Crystal; Space group; System; Functional; Remark; Result
Co2Si-type dinickel germanide; -; (100)-oriented surface, NM calculation; r²SCAN; -; work function Φ 4.80 eV
trigonal HfNb₂C₃; P3̄m1; -; r²SCAN; -; "rms atomic displacement of hafnium per Cartesian direction at 0 K 0.026 Å; rms atomic displacement of niobium per Cartesian direction at 0 K 0.032 Å; rms atomic displacement of carbon per Cartesian direction at 0 K 0.050 Å"
interstitial H at the Ti(0001)/4H-SiC(0001) interface; -; 3.05 x 10^14 cm^-2; HSE; "the cell has a built-in field; an idealized interface; the same calculation in r2SCAN failed its lab check on Si and Ge"; "Schottky barrier height for electrons 1.02 eV; hole Schottky barrier height 2.12 eV"
ScGaO3; P63cm; (11-20) surface, ending in Ga3O5 over O, from the bulk band edges; r²SCAN; -; surface ionization energy 6.79 eV